First-principles data

PET-MAD-S 1.6 (machine-learned potential) gives RhSn (P6_3/mmc) a conventional cell volume of 76.03 Å³ and a number of formula units Z of 2.